Within r²SCAN, Mg2Co5PtB2 (space group P4/mbm) is found to have a magnetic moment of 4.17 μB per formula unit.
Within r²SCAN, Fe7Pd3 (space group P4/nmm) (remark: the magnetic order is undecided) is found to have a magnetic moment of 0.00 μB per formula unit.
Within r²SCAN+rVV10, KSc$_2$InS$_4$ (space group R$\bar{3}$m, no. 166) is found to have a magnetic moment of 0.00 μB per formula unit.
Tl$_2$Ca$_2$O$_5$ (space group Cmcm, no. 63) was studied in r²SCAN, where its magnetic moment equals 0.00 μB per formula unit.
Within r²SCAN, potassium fluoride (space group F$\bar{4}$3m, no. 216) is found to have a magnetic moment of 0.00 μB per formula unit.
dihafnium silicide (space group Fddd, no. 70) was studied in r²SCAN, where its magnetic moment equals 0.00 μB per formula unit.
Within optB86b-vdW, Cu$_2$GeI$_4$ (space group C2/m, no. 12) is found to have a magnetic moment of 0.00 μB per formula unit.
Within r²SCAN, NaV$_6$Cu$_2$O$_{12}$ (space group P$\bar{3}$, no. 147) (remark: another spin order may be lower) is found to have a magnetic moment of 9.01 μB per formula unit.
spinel LiCrGeO$_4$ (space group Imma, no. 74) was studied in r²SCAN, where its magnetic moment equals 0.00 μB per formula unit.
Within r²SCAN+rVV10, GaSCl (space group R3m, no. 160) is found to have a magnetic moment of 0.00 μB per formula unit.
Within v2-sregTM, PdNi$_2$In (space group P4/mmm, no. 123) (remark: another spin order may be lower) is found to have a magnetic moment of 0.76 μB per formula unit.
Within PBE, Tb2WB6 (space group P6/mmm) (remark: 4f moments left out) is found to have a magnetic moment of 0.00 μB per formula unit.